FeCo3CuAl3 (R-3m) was studied in r2SCAN meta-GGA, where its D_calc equals 6.66 g cm⁻³, its E_hull (compound itself excluded from the hull) equals 51 meV per atom, its cohesive energy Ec equals 4.55 eV/atom and its electronic density of states at the Fermi level N(EF) equals 0.37 per eV per atom.

YPd2In (#225) was studied in GGA-PBEsol, where its D_calc equals 9.232 g cm⁻³, its mean NN distance equals 2.898 Å, its a-axis length equals 6.692 Å and its avg. NN distance at the In site (8 neighbors) equals 2.898 Å.

Cu3Mo2O9 (Pnma) was studied in r2SCAN meta-GGA, where its D_calc equals 4.58 g cm⁻³, its E_hull (compound itself excluded from the hull) equals 11 meV per atom and its cohesive energy Ec equals 4.98 eV/atom.

Cs3CuRhO5 (C2/m) was studied in GGA-PBEsol, where its D_calc equals 4.50 g cm⁻³.

Within r2SCAN meta-GGA, Gd2Ni3B6 (#65) is found to have a D_calc of 7.87 g cm⁻³, an E_hull (compound itself excluded from the hull) of 23 meV per atom, a cohesive energy Ec of 5.94 eV/atom and an electronic density of states at the Fermi level N(EF) of 0.26 per eV per atom.

As measured, MnSb2S4 (Pnma) has a density of 4.512 g/cm³ (single crystal, 295 K, X-ray density, single-crystal X-ray diffraction). monoclinic MnSb2S4 (C2/m) was studied in r2SCAN meta-GGA, where its D_calc equals 4.10 g cm⁻³, its E_hull (compound itself excluded from the hull) equals 3 meV per atom and its cohesive energy Ec equals 3.41 eV/atom.

In experiments on SmTaO4 (C2/c), the density is 8.55 g/cm³ (X-ray diffraction). SmTaO4 (C2/c) was studied in r2SCAN meta-GGA, where its D_calc equals 8.51 g cm⁻³ and its E_hull (compound itself excluded from the hull) equals -65 meV per atom.

Tl3NbTe4 (#173) was studied in r2SCAN+rVV10, where its D_calc equals 6.20 g cm⁻³, its E_hull (compound itself excluded from the hull) equals 98 meV per atom and its cohesive energy Ec equals 3.29 eV/atom.

Within r2SCAN meta-GGA, AgPd(SeO4)2 (#2) is found to have a D_calc of 5.04 g cm⁻³ and a cohesive energy Ec of 3.42 eV/atom.

Within r2SCAN meta-GGA, LiBaVO4 (#12) is found to have a D_calc of 4.33 g cm⁻³ and a cohesive energy Ec of 5.66 eV/atom.

In the lab, MoO3 (Pnma) shows a density of 4.71 g/cm³ (molybdite, 299 K, X-ray density). α-MoO3 (Pnma) was studied in r2SCAN+D4, where its D_calc equals 4.76 g cm⁻³ and its E_hull (compound itself excluded from the hull) equals 26 meV per atom.

LiIn5Te8 (#111) was studied in r2SCAN+rVV10, where its D_calc equals 5.44 g cm⁻³, its E_hull (compound itself excluded from the hull) equals 6 meV per atom and its cohesive energy Ec equals 3.00 eV/atom.

FeWN2 (P63/mmc) was studied in r2SCAN meta-GGA, where its D_calc equals 11.32 g cm⁻³, its E_hull (compound itself excluded from the hull) equals -13 meV per atom, its cohesive energy Ec equals 5.96 eV/atom and its electronic density of states at the Fermi level N(EF) equals 0.33 per eV per atom.

RuOsB2 (#187) was studied in r2SCAN meta-GGA, where its D_calc equals 12.74 g cm⁻³, its E_hull (compound itself excluded from the hull) equals 0 meV per atom, its cohesive energy Ec equals 6.97 eV/atom and its electronic density of states at the Fermi level N(EF) equals 0.23 per eV per atom.

MnVS2 (#166) was studied in r2SCAN meta-GGA, where its D_calc equals 4.23 g cm⁻³, its E_hull (compound itself excluded from the hull) equals 72 meV per atom and its cohesive energy Ec equals 4.60 eV/atom.

RbMnFeS3 (C2/c) was studied in r2SCAN+rVV10, where its D_calc equals 3.39 g cm⁻³, its E_hull (compound itself excluded from the hull) equals 30 meV per atom and its cohesive energy Ec equals 4.12 eV/atom.